rhombohedral Ca1 S1 Sr1 Te1 (R3m, #160) / DFT-r2SCAN / unit cell volume (hexagonal axes) 358.6 Å³ / number of formula units Z 3 / volume per atom 29.88 Å³
trigonal O6 S1 Si1 Sr1 (P312, #149) / DFT-r2SCAN / unit cell volume (9 atoms) 99.61 Å³ / volume per atom 11.07 Å³
trigonal Au2 Np1 Rb1 Sb2 (P3̄m1, #164) / r2SCAN+rVV10 / unit cell volume 175.4 Å³ / number of formula units Z 1
tetragonal Co2 Cu1 Ti3 (P4/mmm, #123) / DFT-r2SCAN / unit cell volume 82.23 Å³ / number of formula units Z 1
Gd4PdCd (F-43m) / DFT-r2SCAN / unit cell volume (96 atoms) 2649 Å³
SmSb2O4Cl (P4/mmm) / DFT-PBEsol / unit cell volume (8 atoms) 124.7 Å³
tetragonal Fe6 Ga3 Ge2 Mn3 (P4mm, #99) / DFT-r2SCAN / unit cell volume (28 atoms) 359.0 Å³
tetragonal Ag3 Sb2 Sc1 (P4mm, #99) / r2SCAN+rVV10 / unit cell volume (72 atoms) 1565 Å³ / volume per atom 21.73 Å³
In2O (Pn-3m) / DFT-PBEsol / unit cell volume (Z = 2) 127.2 Å³
V3Tc3MnRu (R-3m) / r2SCAN+rVV10 / unit cell volume (hexagonal axes) 321.6 Å³ / number of atoms in the cell 24 / volume per atom 13.40 Å³
C4H9NO2Te (P-1) / r2SCAN+D3(BJ)-ATM / unit cell volume 330.9 Å³ / number of atoms in the cell 34
orthorhombic B1 Ga1 N2 (Aem2, #39) / rev-vdW-DF2 / unit cell volume (16 atoms) 174.3 Å³ / volume per atom 10.90 Å³